Computed values

crystal & symmetry & functional & AMSET hole drift mobility at T = 900 K [cm²/(V s)] & p-type PF_max (AMSET, 900 K) [μW/(cm K²)] & thermoelectric power from AMSET for 10¹⁹ holes/cm³ at 900 K [uV/K] & maximum p-type thermoelectric figure of merit at 900 K (assumed κ$_{L}$) & second-best-axis μ$_{p}$ at 900 K computed with AMSET [cm²/(V s)] & 1/τ$_{POP}$ (holes, pure crystal, 900 K) [per ps] \\
\hline
Na$_{2}$GeP$_{2}$ & Ibam & AMSET without the carriers' screening of phonons (r²SCAN's bands fitted to HSE06's, with spin-orbit coupling) & 1 & 3.8 & 542 & 0.30 & 1 & 768.2 \\